Q: What does GGA-PBEsol give for Li3AcAs2 (space group P-3m1)?
A: The unit cell volume is 119.4 Å³ and the number of formula units Z is 1.

Q: What does GGA-PBEsol give for BiY3O7 (space group #63)?
A: The unit cell volume (Z = 4) is 601.1 Å³.

Q: What does r²SCAN give for NaHF2 (space group I4/mcm)?
A: The unit cell volume (Z = 4) is 152.3 Å³.

Task: estimate the r²SCAN result for La2RhIrGa (space group P4/nmm).
Answer: unit cell volume (10 atoms) 242.6 Å³

Task: estimate the r²SCAN result for HgHf (space group #221).
Answer: unit cell volume 41.50 Å³ and number of atoms in the cell 2

Q: What does Stillinger-Weber (force field) give for Zn2HgCdTe4 (space group #8)?
A: The unit cell volume is 495.6 Å³ and the number of formula units Z is 2.

Q: What does r²SCAN give for AuPt4Sc (space group #216)?
A: The unit cell volume is 409.3 Å³ and the number of formula units Z is 4.

Q: What does GGA-PBEsol give for Hg3Zn3S3TeSe2 (space group #157)?
A: The unit cell volume (Z = 1) is 297.0 Å³ and the volume per atom is 24.75 Å³.

Task: estimate the SCAN+rVV10 result for In2Ba2O5 (space group #123).
Answer: unit cell volume (9 atoms) 146.4 Å³ and volume per atom 16.27 Å³

Task: estimate the r²SCAN result for MnW4Si2 (space group #4).
Answer: unit cell volume 801.4 Å³ and number of atoms in the cell 56

Q: What does r2SCAN+U give for CrMnCsF6 (space group #74)?
A: The unit cell volume is 586.1 Å³, the number of formula units Z is 4 and the volume per atom is 16.28 Å³.

Q: What does r²SCAN give for Zn2SrN2 (space group #10)?
A: The unit cell volume is 74.27 Å³, the number of atoms in the cell is 5 and the volume per atom is 14.85 Å³.

Task: estimate the SCAN+rVV10 result for SnMgTeO6 (space group #149).
Answer: unit cell volume 104.2 Å³ and number of atoms in the cell 9

Q: What does HSE give for GaAsO4 (space group Pnma)?
A: The unit cell volume (24 atoms) is 274.3 Å³.

Q: What does r²SCAN give for AgPd2Ca2 (space group #71)?
A: The unit cell volume (Z = 2) is 218.1 Å³.

Q: What does MS2 give for LiClO4 (space group #62)?
A: The unit cell volume (24 atoms) is 285.8 Å³.